Formula & Symmetry & System & Method & Remark & Result \\
\hline
TaRu5Si4 & P4/mmm & at 8 GPa & HSE & without LO-TO splitting & highest zone-center phonon 486 cm⁻¹ \\
HfS$_2$ & #166 & - & HSE06 + SOC & - & undoped carriers of each sign (900 K) 4.1e+15 per cm³ \\
Lu$_2$Se & #194 & - & GGA-PBEsol & the magnetic order is undecided & largest atomic moment 0.14 μB; magnetisation 0.14 T; size of the spin polarisation at Fermi level 17 % \\
F$_4$HORbTe & #15 & - & r²SCAN & - & quadrupole coupling size (H) 0.232 MHz; highest NQR line (H) 0.181 MHz; field gradient Vzz (Te) -57.8 ×10²¹ V/m²; field gradient's asymmetry (Te) 0.09; field gradient Vzz (O) -13.0 ×10²¹ V/m²; field gradient's asymmetry (O) 0.91 \\
ClF$_4$NO & #108 & at 3 GPa & rVV10 & - & lowest optical phonon at the zone centre (negative if imaginary) 62.45 cm⁻¹ \\
MgCoSn2V3(PO4)6 & P1 & - & r2SCAN+U & - & magnetisation 0.20 T \\
Sc4Pt3Ga & R-3m & (11-20) surface, 11.6 Å film & r2SCAN+SOC & - & density of states within about 0.2 eV of the Fermi level 0.561 states/eV per atom \\
LaIr2Al9 & I41/amd & interstitial H & r²SCAN & - & binding energy of one added H atom -0.17 eV; volume that one added H atom takes up 3.7 Å³; change of the cell's net moment with one H atom added 0.00 μB \\
GeP$_2$Zn & #115 & - & r²SCAN & - & mean longitudinal polar phonon 46 meV \\
Ru$_2$VZr & #123 & - & HSE & - & lowest optical phonon at the zone centre (negative if imaginary) 122.2 cm⁻¹ \\
Ga$_3$Ir$_2$Sr$_2$ & #12 & - & r²SCAN & - & shear modulus 38.0 GPa; Young's modulus 98.8 GPa; Poisson ratio 0.30; density 8.53 g/cm³; hydrostatic bulk modulus 79.3 GPa; universal anisotropy index 1.4 \\
amorphous As29Te71 & - & - & r2SCAN+rVV10 & a learned potential made the glass; this method failed its lab check; its conductivities tend to be low & Allen-Feldman thermal conductivity at 300 K 0.132 W/(m K); thermal diffusivity at 300 K 0.112 mm²/s \\
Cu2NiSnO4 & P2/m & spins 90° spiral & r²SCAN & - & largest spin moment on one atom 1.633 μB; energy relative to the parallel start -2.785 meV per Ni atom \\
AsCl$_6$Rb$_3$ & #14 & - & r2SCAN+rVV10 & - & volume 31 Å³ per atom \\
ZrP2 & Pnma & holes & r2SCAN + SOC & The undoped crystal's own electrons and holes change the coefficient by 10 μV/K or more up to 10²¹ per cm³ at 300 K, up to 10²¹ at 600 K and up to 10²¹ at 900 K, and the second set's often at heavier doping and lower temperature too. Those values, of which some even have their sign reversed, hang on the overlap, and on giving electrons and holes the same relaxation time. r2SCAN can close a real gap. HSE06 gives these bands no gap & Seebeck coefficient at 600 K (doping 1e+20 per cm³) -8 μV/K; Seebeck coefficient at 600 K (doping 1e+21 per cm³) -1 μV/K \\
Al$_4$CuMo & #139 & - & EAM (force field) & - & lowest optical phonon at the zone centre (negative if imaginary) -110.7 cm⁻¹ \\
CoNNi$_2$Zn & #123 & - & r²SCAN & - & log moment slope with log volume 1.25; hydrostatic bulk modulus 209 GPa \\
KGaCr2O8 & C2/m & - & r²SCAN & - & hole mass (along b) 1.4 m_e; hole mass (at 42° from a) 4.7 m_e; hole mass (at 42° from the normal to the ab plane) 16 m_e \\
SrCaNi2H6 & Fm-3m & spin-orbit: if heavy & r²SCAN & - & resistivity at 300 K of a square wire 8 nm wide in r2SCAN, with any correction for spin-orbit coupling 8.3 μΩ cm \\
CRh$_6$Zr$_2$ & #225 & - & r²SCAN & - & volume 14 Å³ per atom \\
Nb3Se5 & P1 & - & r²SCAN & - & bulk modulus 76 GPa \\
AcS$_2$Tl & #166 & - & r2SCAN+rVV10 & - & theoretical least direct gap slope with log volume 2.10 eV; hydrostatic bulk modulus 42.2 GPa \\
IrMgY$_2$ & #123 & - & r²SCAN & - & interband ε2 (3 eV) 9.4; interband ε2 (5 eV) 10 \\
Ag$_2$CoCu & #123 & - & PBEsol+DMFT & - & largest lasting moment of a d shell in the paramagnet 1.784 μB; largest instantaneous moment of a d shell 1.916 μB \\
Cl$_6$CoRbRh & #5 & - & r2SCAN+U+rVV10 shifted to the HSE06 gap & - & onset of direct absorption at 1 per μm 3.57 eV; theoretical onset above band gap 0.09 eV; onset of direct absorption at 10 per μm 3.64 eV; direct absorption at 589 nm 0.00 per μm; efficiency of an ideal solar cell 0.5 μm thick by direct absorption 1.0 % \\
Sb$_5$TiU$_3$ & #193 & - & r2SCAN+rVV10 & - & states at the Fermi level 0.66 per eV per atom \\
CaGe$_2$Ir & #71 & - & r²SCAN & - & resistivity times mean free path along worst axis 51.8 ×10⁻¹⁶ Ω m² \\
eta-AuSn$_4$ & #68 & - & r²SCAN & - & phonon energy below which half of the resistivity at 77 K lies 5.9 meV \\
O$_{13}$Rb$_2$Ti$_6$ & #12 & - & r²SCAN & - & elastic constant (C11) 157 GPa; elastic constant (C12) 100 GPa; elastic constant (C13) 82.8 GPa; elastic constant (C22) 269 GPa; elastic constant (C23) 86.5 GPa; elastic constant (C33) 255 GPa \\
Te$_2$V & #12 & - & r2SCAN+rVV10 & - & elastic constant (C46) -12.7 GPa \\
C$_{11}$H$_{17}$N$_3$O$_4$S & #2 & - & r2SCAN+rVV10 & - & energy above hull 241 meV/atom; cohesive energy 4.51 eV/atom; density 1.46 g/cm³ \\
Au5Ge2Bi2 & C2/m & - & r²SCAN & - & permittivity at 633 nm (ε1) -9.1; permittivity at 633 nm (ε2) 26 \\